Compound & Functional & Remark & Result \\
\hline
Yb3Ge5 on Ge(001) & r2SCAN with HSE06 band edges & - & p-type Schottky barrier 0.397 eV \\
GaN–La$_{0.6}$Y$_{0.4}$O$_{1.5}$ interface & r2SCAN with hybrid band edges & a learned potential made the glass & valence band discontinuity (barrier for holes from GaN into La$_{0.6}$Y$_{0.4}$O$_{1.5}$) 0.272 eV \\
Tl$_3$Cu–HfO$_2$ interface & r2SCAN with HSE06 band edges & a learned potential made the glass; doubtful & p-type Schottky barrier 4.056 eV \\
Nb$_3$Zr–HfO$_2$ interface & r2SCAN with HSE06 band edges & a learned potential made the glass; doubtful & p-type Schottky barrier 4.25 eV \\
W$_3$Be–ZrO$_2$ interface & r2SCAN with HSE06 band edges & a learned potential made the glass; doubtful & p-type Schottky barrier 3.861 eV \\
largely disordered LuW–HfO$_2$ interface, with 7 O/nm² at the interface & r2SCAN with HSE06 band edges & a learned potential made the glass; doubtful & p-type Schottky barrier 4.599 eV \\
Ag (111)/single-layer BiOI contact & r2SCAN+rVV10 with HSE06 band edges & this method failed a lab check: a barrier's change between two contacts, against spectra & p-type Schottky barrier 2.624 eV \\
largely disordered Be$_3$Sc–ZrO$_2$ interface, with 7 O/nm² at the interface & r2SCAN with HSE06 band edges & a learned potential made the glass; doubtful & p-type Schottky barrier 4.409 eV \\
amorphous Zr0.7Ti0.3O1.45N0.36 on 4H-SiC & r2SCAN with hybrid band edges & a learned potential made the glass & valence band discontinuity (barrier for holes from 4H-SiC into Zr$_{0.7}$Ti$_{0.3}$O$_{1.45}$N$_{0.36}$) 1.196 eV \\
crystalline NbTiN$_2$–HfO$_2$ interface, with 7 O/nm² at the interface & r2SCAN with HSE06 band edges & a learned potential made the glass; doubtful & p-type Schottky barrier 2.766 eV \\
β-Ga$_2$O$_3$ (100)/Y$_2$In interface & r2SCAN with HSE06 band edges & this method failed its lab check & p-type Schottky barrier 4.28 eV \\
Au$_3$Mg–SiO$_2$ interface & r2SCAN with HSE06 band edges & a learned potential made the glass; doubtful & p-type Schottky barrier 5.26 eV \\
monolayer BiOBr on ZrSiSe & r2SCAN+rVV10 with HSE06 band edges & this method failed a lab check: a barrier's change between two contacts, against spectra & p-type Schottky barrier 3.045 eV \\
NiPt–Al$_2$O$_3$ interface & r2SCAN with HSE06 band edges & a learned potential made the glass; doubtful & p-type Schottky barrier 3.248 eV \\
Co$_3$V–Al$_2$O$_3$ interface & r2SCAN with HSE06 band edges & a learned potential made the glass; doubtful & p-type Schottky barrier 4.096 eV \\
crystalline W3Ni on amorphous ZrO2 with 7 O/nm² between them & r2SCAN with HSE06 band edges & a learned potential made the glass; doubtful & p-type Schottky barrier 3.489 eV \\
crystalline TiYC$_2$–ZrO$_2$ interface & r2SCAN with HSE06 band edges & a learned potential made the glass; doubtful & p-type Schottky barrier 4.378 eV \\
crystalline Mo$_3$VC$_4$–Al$_2$O$_3$ interface & r2SCAN with HSE06 band edges & a learned potential made the glass; doubtful & p-type Schottky barrier 3.925 eV \\
Rh3Sr on amorphous HfO2 & r2SCAN with HSE06 band edges & a learned potential made the glass; doubtful & p-type Schottky barrier 4.25 eV \\
GaN–Ga$_{0.7}$Zr$_{0.3}$O$_{1.65}$ interface & r2SCAN with hybrid band edges & a learned potential made the glass & valence band discontinuity (barrier for holes from GaN into Ga$_{0.7}$Zr$_{0.3}$O$_{1.65}$) 1.24 eV \\
Al$_3$Ta–ZrO$_2$ interface & r2SCAN with HSE06 band edges & a learned potential made the glass; doubtful & p-type Schottky barrier 4.261 eV \\
crystalline Rh$_3$Ti–Al$_2$O$_3$ interface, with 4.5 O/nm² at the interface & r2SCAN with HSE06 band edges & a learned potential made the glass; doubtful & p-type Schottky barrier 3.308 eV \\
crystalline Nb$_3$HfC$_4$–Al$_2$O$_3$ interface, with 2 O/nm² at the interface & r2SCAN with HSE06 band edges & a learned potential made the glass; doubtful & p-type Schottky barrier 3.03 eV \\
NbPd–SiO$_2$ interface & r2SCAN with HSE06 band edges & a learned potential made the glass; doubtful & p-type Schottky barrier 4.895 eV \\
Ru$_3$Pb–HfO$_2$ interface & r2SCAN with HSE06 band edges & a learned potential made the glass; doubtful & p-type Schottky barrier 3.476 eV \\
Ti$_3$Mo–ZrO$_2$ interface & r2SCAN with HSE06 band edges & a learned potential made the glass; doubtful & p-type Schottky barrier 4.136 eV \\
crystalline Ca on amorphous HfO2 & r2SCAN with HSE06 band edges & a learned potential made the glass; doubtful & p-type Schottky barrier 4.625 eV \\
MoTi–ZrO$_2$ interface & r2SCAN with HSE06 band edges & a learned potential made the glass; doubtful & p-type Schottky barrier 4.07 eV \\
Al on In2AsP(001) & r2SCAN with HSE06 band edges & this method failed a lab check: a barrier's change between two contacts on one III–V crystal; this method failed a lab check: a barrier's change between two nitrides or other such compounds on Si or Ge & p-type Schottky barrier 0.82 eV \\
4H-SiC–Si$_{0.6}$Al$_{0.4}$O$_{1.8}$ interface & r2SCAN with hybrid band edges & a learned potential made the glass & valence band discontinuity (barrier for holes from 4H-SiC into Si$_{0.6}$Al$_{0.4}$O$_{1.8}$) 3.51 eV \\
crystalline V$_3$ZrN$_4$–HfO$_2$ interface, with 7 O/nm² at the interface & r2SCAN with HSE06 band edges & a learned potential made the glass; doubtful & p-type Schottky barrier 2.876 eV \\
Co$_3$Cr–SiO$_2$ interface & r2SCAN with HSE06 band edges & a learned potential made the glass; doubtful & p-type Schottky barrier 5.026 eV \\